Calculated properties

compound	space group	functional	result
HfZrNb2O8	I-4	SevenNet-0 (machine-learned potential)	unit cell volume (24 atoms) 273.2 Å³
Cd2ZnSeSTe	C2	r2SCAN+D4	cell volume (Z = 4) 651.7 Å³; volume per atom 27.15 Å³
HfWCN	R3m	PBE	unit cell volume (hexagonal axes, 12 atoms) 134.7 Å³
TaWMoS6	Cm	rev-vdW-DF2	unit cell volume 327.0 Å³; number of atoms in the cell 18
Ni2Si3	P63/mmc	OFR2	unit cell volume 127.9 Å³; number of atoms in the cell 10
NdTiGe	P4/nmm	r2SCAN	unit cell volume (6 atoms) 136.1 Å³
YReFe4	F-43m	MACE-MPA-0 (machine-learned potential)	volume of the conventional unit cell (Z = 4) 341.1 Å³
Cs4ICl3	Cmmm	r2SCAN+rVV10	cell volume V (16 atoms) 722.6 Å³; volume per atom 45.16 Å³
SnSi6C	P-42m	PBEsol	unit cell volume (8 atoms) 147.9 Å³; volume per atom 18.49 Å³
InB3SbAs3	Pm	HISS	volume of the unit cell (Z = 1) 140.8 Å³; volume per atom 17.60 Å³
Mg3CdSe4	Pm-3m	r2SCAN+rVV10	unit cell volume (8 atoms) 168.2 Å³
Ta3Al	Pm-3n	rVV10	unit cell volume 142.2 Å³; number of atoms in the cell 8; volume per atom 17.78 Å³
quadruple perovskite LaCu3Cr4O12	-	r2SCAN	cell volume 389.2 Å³; number of atoms in the cell 40
Mn4FeGa	C2/m	PET-OMat-S (machine-learned potential)	volume of the unit cell (Z = 2) 143.7 Å³; volume per atom 11.98 Å³
LuNbO4	P-4m2	PBEsol	volume of the unit cell 66.22 Å³; number of formula units Z 1; volume per atom 11.04 Å³
Y2CO	C2/c	r2SCAN	unit cell volume (Z = 8) 489.6 Å³